{"compound": "Cr2InMnO6", "space_group": "P1", "method": "r²SCAN+U", "mean combined spin moment of each Mn atom and the polarization it induces [μ_B]": 4}
{"compound": "non-crystalline GeSbTeSe (atomic ratio Ge:Sb:Te:Se = 23:18:18:41)", "method": "r²SCAN+rVV10", "remark": "a learned potential made the glass; this method failed its lab check; its conductivities tend to be low", "Allen-Feldman thermal conductivity at 600 K [W m⁻¹ K⁻¹]": 0.156}
{"compound": "GeSiTiZr", "space_group": "Pm", "method": "DFT (r2SCAN)", "remark": "doubtful: the average over energy may be far from the value at the Fermi level itself, and can even change the other way", "N(E) within ~0.4 eV of EF [states/eV per atom]": 0.413}
{"compound": "I3Sc", "space_group": "R-3", "system": "Te_I center", "method": "r²SCAN+rVV10 with HSE06 band edges", "(0/+) CTL above the VBM [eV]": 0.61, "(0/+) CTL below the CBM [eV]": 2.43, "(-/0) CTL above the VBM [eV]": 1.38, "(-/0) CTL below the CBM [eV]": 1.66}
{"compound": "Au2CaPd5", "space_group": "I4/mmm", "method": "DFT (r2SCAN)", "400–700 nm absorption cross section per volume of a sphere in water in the small-particle limit [μm²/μm³]": 21, "700–1350 nm absorption cross section per volume of a sphere in water in the small-particle limit [μm²/μm³]": 5.9}
{"compound": "HfInPd2", "space_group": "P4/mmm", "method": "hybrid DFT (HSE06)", "N(E) within ~0.2 eV of EF [states/eV per atom]": 0.339, "mean Fermi speed [10⁵ m/s]": 5.414}
{"compound": "Ca2LuO6Sb", "space_group": "C2/m", "method": "HSE06+BSE", "reflectance at 589 nm [%]": 10.57, "refractive index at a wavelength of 589 nm": 1.963}
{"compound": "MnGeAs2", "space_group": "I-42d", "method": "PBE+U", "remark": "in its own antiferromagnetic order", "magnetic moment [μ_B/atom]": 0.00}
{"compound": "Ga5In3S3Se5", "space_group": "P3m1", "system": "at a pressure of 2 GPa", "method": "HISS", "computed Eg (direct) [eV]": 2.023}
{"compound": "Fe2O9Sr3W", "space_group": "C2/m", "method": "r²SCAN+U", "VB1–VB2 splitting in the spin channel of the VBM [eV]": 0.00}
{"compound": "Gd2MoO6", "space_group": "C2/c", "method": "r²SCAN+U, with HSE06's ε∞", "highest optical phonon frequency for q → 0 including the nonanalytic term [1/cm]": 880, "largest principal refractive index": 2.09}
{"compound": "HfSc2", "space_group": "C2/m", "method": "DFT (r2SCAN)", "volume per atom [A^3/atom]": 23.8}
{"compound": "FeO6Sr3Y", "space_group": "R-3c", "system": "evaluated at temperature T = 300 K", "method": "r²SCAN+U", "cubic anharmonic force as a percentage of the harmonic force at classical thermal displacements": 14, "four-phonon percentage of the total scattering rate of heat-carrying phonons": 6, "coherences' conductivity κC as a percentage of total lattice thermal conductivity": 11}
{"compound": "Cd3Mg3Se5Te", "space_group": "P3m1", "method": "hybrid DFT (HSE06)", "computed bandgap [eV]": 1.37}
{"compound": "monoclinic AgO", "system": "valence-band holes", "method": "HSE06 + SOC", "900 K Seebeck coefficient when doped to 1e+18 carriers per cubic centimeter [μV K⁻¹]": -114, "900 K Seebeck coefficient when doped to 1e+19 carriers per cubic centimeter [μV K⁻¹]": 414, "900 K Seebeck coefficient when doped to 1e+20 carriers per cubic centimeter [μV K⁻¹]": 413, "900 K Seebeck coefficient when doped to 1e+21 carriers per cubic centimeter [μV K⁻¹]": 221}
{"compound": "Cl9Cs2RbSb2", "space_group": "P-3m1", "method": "r²SCAN+rVV10", "Vzz(Cs) [×10²¹ V/m²]": 0.47, "asymmetry parameter η of the Cs EFG tensor": 0.00, "modulus of the cesium nuclear quadrupole coupling e²Qq/h [MHz]": 0.039, "max. NQR freq. (Cs) [MHz]": 0.008, "Vzz(Rb) [×10²¹ V/m²]": 0.092, "asymmetry parameter η of the Rb EFG tensor": 0.00}
{"compound": "ordered W0.5Mo0.5", "space_group": "Cmmm", "method": "DFT (r2SCAN)", "spectral reflectance R(λ) at 450 nm [%]": 56, "spectral reflectance R(λ) at 550 nm [%]": 58, "spectral reflectance R(λ) at 633 nm [%]": 57, "spectral reflectance R(λ) at 650 nm [%]": 57}
{"compound": "In5ZnZr2", "space_group": "Pbam", "method": "DFT (r2SCAN)", "spectral reflectance R(λ) at 450 nm [%]": 59, "spectral reflectance R(λ) at 550 nm [%]": 58, "spectral reflectance R(λ) at 633 nm [%]": 52, "spectral reflectance R(λ) at 650 nm [%]": 51}
{"compound": "hexagonal La2O3", "space_group": "P-3m1", "system": "Zr on La's site", "method": "hybrid DFT (HSE06)", "total magnetic moment in charge state +1 [μ_B]": 0, "total magnetic moment in charge state -1 [μ_B]": 0}
{"compound": "I-42d SiO2(100) on Fm-3m MnS(100)", "method": "r²SCAN+rVV10 with HSE06 band edges", "barrier height for holes going from SiO2 to MnS [eV]": -3.61, "barrier height for electrons going from MnS to SiO2 [eV]": 1.40}
{"compound": "SnVF4", "space_group": "C2/c", "method": "r²SCAN+U and HSE06", "remark": "has imaginary modes", "clamped-ion dielectric permittivity ε(∞)": 2.98, "refractive index n": 1.73, "birefringence": 0.071, "electronic zero-frequency reflectivity R(0)": 0.071, "electronic contribution to the polarizability [Å³ per formula unit]": 8.32, "max. polar LO freq. [1/cm]": 502}
{"compound": "Cu2NiO6Te", "space_group": "I212121", "method": "Boltzmann equation in r²SCAN+U", "off-diagonal share of the phonon thermal conductivity at 300 K in an r2SCAN+U BTE calculation [%]": 54.15, "mean relative phonon linewidth at 300 K (BTE, r2SCAN+U) [%]": 7.18}
{"compound": "NbO4Sn", "space_group": "C2/c", "method": "DFT (r2SCAN)", "bulk modulus B [GPa]": 112}
{"compound": "P2Ra3S8", "space_group": "P-3m1", "method": "hybrid DFT (HSE06)", "computed bandgap [eV]": 3.12}
{"compound": "Al2AuLaMg", "space_group": "Imm2", "method": "DFT (r2SCAN)", "400–700 nm absorption cross section per volume of a sphere in water in the small-particle limit [μm²/μm³]": 17, "700–1350 nm absorption cross section per volume of a sphere in water in the small-particle limit [μm²/μm³]": 5.2}
{"compound": "CaBiFeO5", "space_group": "P21/c", "method": "r²SCAN+U", "magnetic moment [μ_B/atom]": 0.00}
{"compound": "FrCeAgS3", "space_group": "Cmcm", "method": "r²SCAN+rVV10", "Vzz(Fr) [×10²¹ V/m²]": 17.7, "asymmetry parameter η of the Fr EFG tensor": 0.20, "Vzz(Ag) [×10²¹ V/m²]": -3.52, "asymmetry parameter η of the Ag EFG tensor": 0.65, "Vzz(Ce) [×10²¹ V/m²]": 7.84, "asymmetry parameter η of the Ce EFG tensor": 0.83}
{"compound": "Sc(H2PO4)3", "space_group": "R3c", "method": "DFT (r2SCAN)", "centroid of the Sc-projected phonon DOS [1/cm]": 302, "centroid of the H-projected phonon DOS [1/cm]": 1649, "centroid of the P-projected phonon DOS [1/cm]": 641, "centroid of the O-projected phonon DOS [1/cm]": 493}
{"compound": "Cl6NaRb2U", "space_group": "P21/c", "method": "r²SCAN+U", "volume per atom [A^3/atom]": 31.4}
{"compound": "1T-CrTe2", "method": "r²SCANh", "spin moment at the Cr site [μ_B]": 3.22}
{"compound": "AlO4V", "space_group": "Cmm2", "method": "DFT (r2SCAN)", "calculated density [g/cm³]": 4.18, "energy above the convex hull of competing phases [meV atom⁻¹]": 53, "energy of cohesion [eV atom⁻¹]": 6.08}
{"compound": "CsCl-type LiPd", "method": "GW (G0W0 from PBEsol)", "N(E) within ~0.2 eV of EF [states/eV per atom]": 0.376, "mean Fermi speed [10⁵ m/s]": 8.123}